When Pb2FeNbO6 in P4/mmm is calculated with SevenNet-l3i5 (machine-learned potential), the cell volume V is 133.2 Å³ and the number of formula units Z is 1.
When Mo3WIr2Ni2 in Fmm2 is calculated with r2SCAN, the cell volume V (32 atoms) is 446.3 Å³.
When TaNi2Cu in Pmmn is calculated with r2SCAN, the cell volume V is 98.48 Å³, the number of atoms in the cell is 8 and the volume per atom is 12.31 Å³.
When CsCl-type MnHg in Pm-3m is calculated with PBE, the cell volume V is 36.23 Å³, the number of formula units Z is 1 and the volume per atom is 18.12 Å³.
We ran r2SCAN+rVV10 on PbEu2I6 in R-3m and found that its cell volume V (hexagonal axes, 27 atoms) is 1165 Å³.
We ran HSE06 on BaMg(BO3)F in P-6c2 and found that its cell volume V is 189.3 Å³, its number of atoms in the cell is 14 and its volume per atom is 13.52 Å³.
We ran PET-OMat-S (machine-learned potential) on Mg3Hf2TiZr3Pd3 in Cmm2 and found that its cell volume V is 475.6 Å³, its number of atoms in the cell is 24 and its volume per atom is 19.82 Å³.
When B2 thorium monophosphide is calculated with PET-OMat-S (machine-learned potential), the cell volume V is 44.80 Å³ and the number of formula units Z is 1.
We ran LDA on Mo3Ir in Pm-3n and found that its cell volume V (Z = 2) is 118.7 Å³.
We ran HSE06 on PbCl2F in I4/mmm and found that its cell volume V is 521.4 Å³ and its number of formula units Z is 4.
When Cd4Se3Te in Pmm2 is calculated with r2SCAN, the cell volume V is 243.1 Å³, the number of atoms in the cell is 8 and the volume per atom is 30.39 Å³.
We ran MACE-MPA-0 (machine-learned potential) on Pb2NbSnO6 in Pmm2 and found that its cell volume V is 161.1 Å³ and its number of formula units Z is 1.
We ran MACE-MPA-0 (machine-learned potential) on Au3InSn2 in P6/mmm (remark: doubtful: it relaxed to a cell whose proportions differ from the given one's by over 8%) and found that its cell volume V (Z = 1) is 151.1 Å³ and its volume per atom is 25.19 Å³.
We ran PBEsol on AuZn2Sn in P4/mmm and found that its cell volume V (4 atoms) is 72.94 Å³ and its volume per atom is 18.24 Å³.
When Pd2Au2Al in I4/mmm is calculated with r2SCAN, the cell volume V is 156.1 Å³ and the number of formula units Z is 2.
When Ti2WCu6 in P6/mmm is calculated with mBEEF, the cell volume V (Z = 1) is 114.8 Å³.
We ran PBEsol on TaMo2 in Fd-3m and found that its cell volume V is 399.0 Å³ and its number of formula units Z is 8.
When MgZr2N3 in C2/m is calculated with r2SCAN, the cell volume V is 278.6 Å³, the number of formula units Z is 4 and the volume per atom is 11.61 Å³.
We ran PBEsol on thallium(III) arsenate in I-4 and found that its cell volume V (12 atoms) is 215.6 Å³.
When V2MoFe in Fm-3m is calculated with PBEsol, the cell volume V (16 atoms) is 201.8 Å³.
When Zr3SnO8 in P-43m is calculated with HSE06, the cell volume V is 133.7 Å³ and the number of formula units Z is 1.
When Ni16GaSi31 in I-43m is calculated with r2SCAN, the cell volume V (Z = 2) is 1249 Å³.
We ran MACE-MPA-0 (machine-learned potential) on PtCu5In4 in P3m1 and found that its cell volume V is 180.6 Å³ and its number of formula units Z is 1.
We ran PW91 on ZrSi2 in P21/m and found that its cell volume V is 101.9 Å³, its number of formula units Z is 2 and its volume per atom is 16.98 Å³.